Simulation summary

Calculations on hexagonal Zn2CdS3 (No. 186) with revPBE yield a unit cell volume of 271.1 Å³ and a number of formula units Z of 2.